Calculated properties

Calculations on electrons as charge carriers in In2Te5 (C2/m, No. 12) with r2SCAN+SOC (remark: The undoped crystal's own electrons and holes change the coefficient by 10 μV/K or more up to 10¹⁸ per cm³ at 900 K, and the second set's often at heavier doping and lower temperature too. Those values hang on the gap, and on giving electrons and holes the same relaxation time. r2SCAN usually makes a gap too narrow) yield a Seebeck coefficient α for a doping density of 1e+18/cm³ at 300 K of -385 uV/K, a Seebeck coefficient α for a doping density of 1e+19/cm³ at 300 K of -202 uV/K, a Seebeck coefficient α for a doping density of 1e+20/cm³ at 300 K of -90 uV/K and a Seebeck coefficient α for a doping density of 1e+21/cm³ at 300 K of -27 uV/K. With GGA-PBEsol, we obtain for Al4Sc5Y (P4/mmm, No. 123) an electron-phonon resistivity at 300 K of 94.3 μΩ·cm. With r²SCAN, we obtain for Ga8IrLa2 (P4/mmm, No. 123) a N_5d(E_F) of La in states/(eV·La atom) of 0.40, a N_4f(E_F) of La in states/(eV·La atom) of 0.11, a N_5d(E_F) of Ir in states/(eV·Ir atom) of 0.30, a N_4s(E_F) of Ga in states/(eV·Ga atom) of 0.056 and a N_4p(E_F) of Ga in states/(eV·Ga atom) of 0.24. Calculations on Rb2SrCd2Te4 (C2/m) with r2SCAN+rVV10 shifted to the HSE06 gap yield a calculated onset–gap separation (E_onset − E_gap) of 0.13 eV, a photon energy at which the direct absorption coefficient reaches 10 μm⁻¹ of 3.36 eV, a direct-transition absorption coefficient α(589 nm) of 0.00 per μm and an ideal solar cell efficiency for a 0.5 μm thick absorber with direct absorption only of 16.0 %.